{"formula": "rhombohedral Au6Ba2GaSi2", "sg": "R-3m", "xc": "r²SCAN", "N(E_F) [per eV per atom]": 0.35}
{"formula": "CoSi2(111)/WSe2 monolayer junction", "xc": "r2SCAN+rVV10", "work of separation without relaxation [J/m^2]": 0.378, "interfacial separation d_int [Å]": 3.20, "WF of the contact [eV]": 5.28, "vacuum level shift on adding the 2D layer [eV]": -0.322}
{"formula": "SrSc(PO4)2", "sg": "C2/m", "xc": "r²SCAN", "V/N [A^3/atom]": 13.8}
{"formula": "Mg2ZnO3", "sg": "Cmc21", "xc": "r²SCAN", "single-crystal elastic constant C44 [GPa]": 52.0, "single-crystal elastic constant C55 [GPa]": 50.4, "single-crystal elastic constant C66 [GPa]": 46.1}
{"formula": "TiW2Mn", "sg": "F-43m", "case": "(110) surface, 8.6 Å film", "xc": "r²SCAN", "remark": "doubtful", "magnetic moment [μ_B/atom]": 0.42}
{"formula": "monoclinic Mo5V5W2", "sg": "C2/m", "xc": "r²SCAN", "imaginary part of the interband dielectric function at 0.5 eV": 108, "imaginary part of the interband dielectric function at 0.75 eV": 57, "imaginary part of the interband dielectric function at 1 eV": 42, "imaginary part of the interband dielectric function at 1.25 eV": 38, "imaginary part of the interband dielectric function at 1.5 eV": 33, "imaginary part of the interband dielectric function at 2 eV": 27}
{"formula": "Y2ScZr3N6", "sg": "C2/m", "xc": "r²SCAN", "per-atom electron population of the occupied Y(4d) states": 1.6, "DOS-weighted average of E − E_F over occupied Y 4d states [eV]": -4.02, "per-atom electron population of the occupied Sc(3d) states": 1.5, "DOS-weighted average of E − E_F over occupied Sc 3d states [eV]": -3.73, "per-atom electron population of the occupied Zr(4d) states": 2.3, "DOS-weighted average of E − E_F over occupied Zr 4d states [eV]": -4.26}
{"formula": "tetragonal InNaTe2(100) surface", "sg": "I4/mcm", "xc": "r²SCAN", "non-dissociative CH4 adsorption energy with the r2SCAN functional [eV]": -0.09}